Computed values

alpha-Ti was studied in spline MEAM (force field), where its unit-cell volume equals 34.79 Å³ and its number of atoms in the cell equals 2.

Mg3SbN in #194 was studied in r2SCAN+rVV10, where its cell volume equals 176.8 Å³ and its number of formula units Z equals 2.

Within PBEsol, Zr3NbN4 in #221 is found to have a unit cell volume (Z = 1) of 91.71 Å³ and a volume per atom of 11.46 Å³.

Within PBE+D3(BJ), Bi4Se3Te3 in Cm is found to have a volume of the conventional unit cell of 601.2 Å³ and a number of formula units Z of 2.

Within PBEsol, HfTi2Pt4Bi4 in #121 is found to have a conventional cell volume of 507.1 Å³ and a number of atoms in the cell of 22.

Pt3SeS5 in #146 was studied in MACE-MPA-0+D3(BJ) (machine-learned potential) (remark: doubtful: it relaxed to a cell whose proportions differ from the given one's by over 8%), where its cell volume V (hexagonal axes) equals 507.9 Å³, its number of atoms in the cell equals 27 and its volume per atom equals 18.81 Å³.

Within r2SCAN, ScAl6 in Cmmm is found to have a unit cell volume (28 atoms) of 467.0 Å³ and a volume per atom of 16.68 Å³.

Within MS2, ZnTe is found to have a unit-cell volume of 222.9 Å³ and a number of atoms in the cell of 8.

Within SevenNet-0 (machine-learned potential), MnVCo6Ga4 in #12 is found to have a unit cell volume (24 atoms) of 284.6 Å³ and a volume per atom of 11.86 Å³.

AlSbO4 in #14 was studied in PBEsol, where its unit cell volume (12 atoms) equals 124.4 Å³.

Within r2SCAN, YBiO3 in #161 is found to have a cell volume (hexagonal axes, Z = 6) of 477.0 Å³ and a volume per atom of 15.90 Å³.

Within optB86b-vdW, ZrGeTe4 in #36 is found to have a conventional cell volume (Z = 4) of 708.0 Å³.